First-principles data

Compound	Symmetry	Case	Theory	Remark	Result	experiment
monoclinic strontium peroxide (SrO₂)	No. 15	-	r2SCAN+rVV10	-	density 4.54 g/cm³; energy above competing phases 9 meV/atom; cohesive energy 4.70 eV/atom	SrO2 (I4/mmm): density = 4.78 g/cm³
rhombohedral Cs₄Ce₃NdS₈	No. 166	-	r2SCAN+rVV10	-	electron mass (in the ab plane) 0.68 m_e; electron mass (along c) 0.70 m_e	-
orthorhombic Bi₂O₂(SeO₄)	No. 68	interstitial hydrogen	r2SCAN with HSE06 band edges	-	transition level above valence band (+1/-1) 2.32 eV; transition level below conduction band (+1/-1) 1.21 eV	-
cubic TaC(100)/trigonal BaMg₂As₂(101̄1) Schottky contact	-	-	r2SCAN+rVV10 with HSE06 band edges	this method failed a lab check: a barrier's change between two metals on one substrate	electron barrier 0.684 eV; hole barrier 0.889 eV	-
tetragonal Sr₃Sc₂O₆	No. 139	ε_biax = +1.2% in the (001) plane	SevenNet-l3i5 (machine-learned potential)	-	energy relative to the unstrained cell 2.763 meV/atom; mean in-plane stress, positive in tension 2.359 GPa	-
cubic NbO(110)/tetragonal CuGaSe₂(101)	-	-	r2SCAN+rVV10	-	shortest distance across 2.50 Å; interface dipole -2.06 eV	-
orthorhombic YCuHfS₄	No. 74	(001) surface plane, outermost layer Hf₂S₄, subsurface Cu, from the bulk band edges	DFT (r2SCAN)	-	surface ionization energy 5.42 eV	-
orthorhombic Zn₂NI	No. 62	electron carriers	r2SCAN + SOC	-	Seebeck coefficient at 600 K (doping 1e+18 per cm³) -379 μV/K; Seebeck coefficient at 600 K (doping 1e+19 per cm³) -191 μV/K; Seebeck coefficient at 600 K (doping 1e+20 per cm³) -61 μV/K	-
hexagonal Li₆WAs₄	No. 186	-	DFT (r2SCAN)	-	energy above hull 0.0 meV/atom; cohesive energy 3.27 eV/atom; density 4.13 g/cm³; formation energy with spin-orbit coupling -0.636 eV/atom	-
hexagonal MgTe(101̄0)/orthorhombic RuSb₂(010)	-	-	r2SCAN+rVV10	-	work of separation 0.533 J/m²; shortest distance across 2.80 Å; interface dipole -0.00368 eV	-
CsSbF6	Fm-3m	-	DFT (r2SCAN)	-	lowest optical phonon at the zone centre (negative if imaginary) -32.52 cm⁻¹	-
rhombohedral CePtAl₄Ge₂	No. 166	-	DFT (r2SCAN)	-	electrons per atom (filled shells, Al 3p) 2.0; band centre from the Fermi level (filled shells, Al 3p) -4.08 eV; electrons per atom (filled shells, Ge 4s) 1.3; band centre from the Fermi level (filled shells, Ge 4s) -8.77 eV; electrons per atom (filled shells, Ge 4p) 3.1; band centre from the Fermi level (filled shells, Ge 4p) -2.78 eV	-
Ir2Te	P63/mmc	-	DFT (r2SCAN)	-	formation energy 0.33 eV per atom	-
rhombohedral CsNaTlBi	No. 160	-	r2SCAN+D4	-	mean electron effective mass 0.34 electron masses	-
trigonal YHf₂N₃	No. 164	-	DFT (r2SCAN)	-	theoretical band gap 0.00 eV	-
hexagonal Zr₄InBiN₂	No. 187	-	DFT (r2SCAN)	-	shear modulus 42.1 GPa; Young's modulus 114 GPa; Poisson ratio 0.36; density 8.34 g/cm³; hydrostatic bulk modulus 133 GPa; universal anisotropy index 1.4	-
SiC₀.₁₅₉N₀.₄₂₉ glass (2.537 g/cc)	-	-	r2SCAN+rVV10	a learned potential made the glass	Young's modulus 157 GPa; mean bond length 2.003 Å; formation energy -0.270 eV/atom; pressure -2.9 GPa	-
Hf2Ta4C3As3	C2/c	-	DFT (r2SCAN)	-	nearest neighbours (Ta–C) 2.23 Å; nearest neighbours (Hf–C) 2.29 Å; nearest neighbours (Hf–As) 2.67 Å	-
hexagonal BaAuP	No. 194	-	r2SCAN+rVV10	-	states at Fermi level with spin-orbit coupling 0.08 per eV per atom	-
orthorhombic ordered TaW₀.₂₅Mo₀.₇₅	No. 47	-	DFT (r2SCAN)	-	unscreened plasma energy of free electrons 7.61 eV; least unscreened plasma energy over polarisations 7.19 eV; lowest plasmon 14.94 eV; plasmonic quality −ε1/ε2 at 633 nm 0.18; sunlight absorbed by an opaque piece 34 %; daylight through a 10 nm film 27 %	-
orthorhombic CsAgNiF₅	No. 74	-	r2SCAN+U	-	net magnetic moment 0.12 μB per atom	-
monoclinic Ag₂In₂GeSe₆	No. 9	electron carriers	HSE06 + SOC	-	Seebeck coefficient at 900 K (doping 1e+18 per cm³) -435 μV/K; Seebeck coefficient at 900 K (doping 1e+19 per cm³) -245 μV/K; Seebeck coefficient at 900 K (doping 1e+20 per cm³) -99 μV/K	-
trigonal SnGe₅	No. 156	pressure: 3 GPa	GFN1-xTB (tight binding)	-	lowest optical phonon at the zone centre (negative if imaginary) 31.32 cm⁻¹	-
monoclinic Cu₃In₂GaSe₆	No. 5	copper vacancy, 2a position with (x, y, z) = (0, 0, 0)	r2SCAN with HSE06 band edges	-	transition level above valence band (0/-1) 0.04 eV; transition level below conduction band (0/-1) 0.91 eV	-